Compound & Space group & Theory & Remark & Result \\
\hline
RuPdSi2 & P2_1/m & MACE-MPA-0 (machine-learned potential) & - & volume of the unit cell 113.6 Å³; number of atoms in the cell 8; volume per atom 14.20 Å³ \\
AgYBaSe3 & Cmcm & HSE & - & cell volume 652.4 Å³; number of atoms in the cell 24 \\
TiCu4S4 & I-42m & GGA-PBEsol & - & unit cell volume (18 atoms) 302.6 Å³ \\
YLa2P2 & I4mm & r²SCAN & - & unit cell volume 298.6 Å³; number of formula units Z 2 \\
Ru2Zr3Mg & P4/mmm & PET-MAD-S 1.6 (machine-learned potential) & - & volume of the conventional unit cell 114.5 Å³; number of atoms in the cell 6 \\
Al5InP4As2 & P3m1 & r2SCAN50 & - & volume of the unit cell 259.7 Å³; number of atoms in the cell 12; volume per atom 21.64 Å³ \\
InYCa2O & P4/mmm & r²SCAN & - & conventional cell volume 111.5 Å³; number of atoms in the cell 5 \\
Ta16SiC8As7 & P-6m2 & r²SCAN & - & volume of the conventional unit cell 452.5 Å³; number of formula units Z 1 \\
hcp Mg & P63/mmc & WC & - & conventional cell volume (2 atoms) 45.11 Å³ \\
Mg3ZnSiGeO8 & P3m1 & MACE-MPA-0+D3(BJ) (machine-learned potential) & - & unit cell volume 152.3 Å³; number of formula units Z 1 \\
In9Rh2 & P2_1/c & r²SCAN & - & cell volume V (Z = 2) 482.2 Å³; volume per atom 21.92 Å³ \\
Cu2Al3Mo & P4/mmm & PET-MAD-S 1.6 (machine-learned potential) & - & unit-cell volume 82.00 Å³; number of formula units Z 1; volume per atom 13.67 Å³ \\
Ru3CaSr2O9 & P4/mmm & r²SCAN & - & cell volume V 181.0 Å³; number of formula units Z 1; volume per atom 12.07 Å³ \\
Fe2OSe & Cmmm & PET-OMat-S (machine-learned potential) & - & unit cell volume (Z = 2) 126.3 Å³ \\
BiSn4In & C2/m & r²SCAN & - & unit-cell volume (12 atoms) 337.2 Å³ \\
Sc2Sr3N4 & C2/c & r²SCAN & - & unit-cell volume 632.9 Å³; number of formula units Z 4 \\
AlNi7Ge2 & I4/mmm & r²SCAN & - & volume of the unit cell 245.2 Å³; number of formula units Z 2; volume per atom 12.26 Å³ \\
Ta6W2SeSTe14 & Pm & rev-vdW-DF2 & - & unit cell volume (24 atoms) 618.2 Å³ \\
tetragonal tungsten trioxide & P4/ncc & r²SCAN & - & volume of the unit cell (16 atoms) 216.6 Å³ \\
Pd6HfY & Fm-3m & r²SCAN & - & cell volume (Z = 4) 523.8 Å³; volume per atom 16.37 Å³ \\
CoTa2Si2 & C2/m & r²SCAN & - & unit cell volume (20 atoms) 278.4 Å³ \\
CaRh4Ge2 & P42/mnm & r²SCAN & - & cell volume 227.5 Å³; number of atoms in the cell 14 \\
Ga3AlP2As2 & Fmm2 & GFN1-xTB (tight binding) & - & cell volume 726.3 Å³; number of atoms in the cell 32; volume per atom 22.70 Å³ \\
Mn8C & Fm-3m & MACE-MPA-0 (machine-learned potential) & - & unit-cell volume (36 atoms) 389.4 Å³ \\
Al2InTlPo4 & I422 & PET-MAD-S 1.6 (machine-learned potential) & - & cell volume V (Z = 2) 552.4 Å³; volume per atom 34.53 Å³ \\
Fr2Mn2BrCl5 & Amm2 & r²SCAN & not the ground state & volume of the unit cell 615.0 Å³; number of formula units Z 2 \\
Pb3GeO8 & Immm & GGA-PBEsol & - & conventional cell volume 310.8 Å³; number of formula units Z 2; volume per atom 12.95 Å³ \\
Sn4Au4SrBa3 & C2/m & GGA-PBEsol & - & volume of the unit cell (24 atoms) 718.4 Å³; volume per atom 29.93 Å³ \\
AgPd6Ni & P4/mmm & r²SCAN & - & unit-cell volume (Z = 1) 118.0 Å³ \\
AlNiSi & Pnma & r²SCAN & - & unit cell volume 165.1 Å³; number of atoms in the cell 12 \\
SnF2 & P41212 & GGA-PBE & - & cell volume V 234.7 Å³; number of atoms in the cell 12 \\
Ga2TeSe2 & I4_1md & HSE06+D3 & - & unit cell volume (20 atoms) 541.8 Å³ \\